DFT results

Task: estimate the r²SCAN result for Nb2Ni3Si (space group R-3m).
Answer: mean spins with what they induce (Nb) 0.68 μB and mean spins with what they induce (Ni) 0.48 μB

Q: What does HSE give for cubic CaGeF₆ (space group Fm-3m)?
A: The electronic permittivity is 1.80, the refractive index is 1.34, the birefringence is 0.000, the reflectance below the gap is 0.021 and the electronic polarisability is 6.62 Å³ per formula unit.

Q: What does r2SCAN with HSE06 band edges give for Ge on the Hf site (Ge_Hf) in scheelite-type HfGeO₄ (remark: further charges may be stable)?
A: The unpaired electrons (charge +4) is 0.00, the unpaired electrons (charge +3) is 1, the unpaired electrons (charge +1) is 1, the unpaired electrons (charge 0) is 0.00 and the unpaired electrons (charge -2) is 0.00.

Q: What does r2SCAN+U shifted to the HSE06 gap give for orthorhombic BiFeO₄ (space group Cmmm)?
A: The calculated onset above band gap is 0.48 eV, the onset of direct absorption at 10 per μm is 2.47 eV, the direct absorption at 589 nm is 4.1 per μm and the efficiency of an ideal solar cell 0.5 μm thick by direct absorption is 19.0 %.